{"formula": "AgCdVO4", "sg": "Cmcm", "xc": "r²SCAN", "net moment [μB/formula unit]": 0.00}
{"formula": "Nb2S5", "sg": "P2_1/m, #11", "xc": "r2SCAN+rVV10", "net moment [μB/formula unit]": 0.00}
{"formula": "Ba2SrAl2As2P2", "sg": "C2/c, #15", "xc": "r²SCAN", "net moment [μB/formula unit]": 0.00}
{"formula": "Sr2Pb", "sg": "P6_3/mmc, #194", "xc": "r²SCAN", "net moment [μB/formula unit]": 0.00}
{"formula": "RbSrI3", "sg": "Cmcm", "xc": "r2SCAN+rVV10", "net moment [μB/formula unit]": 0.00}
{"formula": "Rb3GdP2S8", "sg": "P2_1, #4", "xc": "r2SCAN+rVV10", "net moment [μB/formula unit]": 7.0}
{"formula": "CeHf7O16", "sg": "P1, #1", "xc": "r²SCAN", "net moment [μB/formula unit]": 0.00}
{"formula": "Be4WO7", "sg": "F-43m, #216", "xc": "r²SCAN", "net moment [μB/formula unit]": 0.00}
{"formula": "Mo2VS4Se2", "sg": "P3m1", "xc": "r2SCAN+D3(BJ)", "net moment [μB/formula unit]": 1.00}
{"formula": "TlIn2P3S12", "sg": "C2, #5", "xc": "r2SCAN+rVV10", "net moment [μB/formula unit]": 0.00}
{"formula": "NaNi3S3", "sg": "P63/m", "xc": "r2SCAN+rVV10", "net moment [μB/formula unit]": 0.00}
{"formula": "Ti3VO8", "sg": "P6_3mc, #186", "xc": "GGA-PBEsol", "remark": "another spin order may be lower", "net moment [μB/formula unit]": 1.00}
{"formula": "Eu6Pd6Si17", "sg": "I-42m, #121", "xc": "PBE+U", "remark": "another spin order may be lower", "net moment [μB/formula unit]": 14.06}
{"formula": "PrRh3B2", "sg": "P6/mmm, #191", "xc": "r2SCAN+rVV10", "remark": "4f moments left out", "net moment [μB/formula unit]": 0.00}
{"formula": "Ca9Sc2O12", "sg": "P-3m1, #164", "xc": "HSE", "net moment [μB/formula unit]": 0.00}
{"formula": "MoZn3Ga3", "sg": "R-3m", "xc": "r²SCAN", "net moment [μB/formula unit]": 0.00}